First-principles data

Formula, Space group, Case, Functional, Maximum directional lattice thermal conductivity κ_lat at T = 300 K (BTE with MLIP force constants) [W/mK], Lowest principal lattice thermal conductivity (LTC) at 300 K from a phonon BTE calculation with a machine learning potential (MLP) [W/mK], "κL,max/κL,min at 300 K (MLIP, BTE)", "Isotopically pure mean κL at 300 K (MLIP, BTE) [W/mK]", "Proportion of lattice thermal conductivity due to interband phonon tunnelling at 300 K (Boltzmann transport, machine-learned interatomic potential) [%]", Four-phonon scattering rate normalized to the total rate for heat-carrying phonons at 300 K (BTE with MLP force constants) [%]
jadeite (NaAlSi2O6), C2/c, temperature: 300, "Boltzmann equation in PET-MAD, on a structure that the potential relaxed and DFT didn't", 11.38, 6.87, 1.66, 8.46, 7.68, 4.9